First-principles data

PET-MAD-S 1.6 (machine-learned potential) predicts that orthorhombic Ba3CaTe2Se2 in Imm2 has a unit cell volume of 1192 Å³, a number of formula units Z of 4 and a volume per atom of 37.27 Å³.
r²SCAN gives Ti4PdZn in P4/mmm a volume of the conventional unit cell (Z = 1) of 95.92 Å³.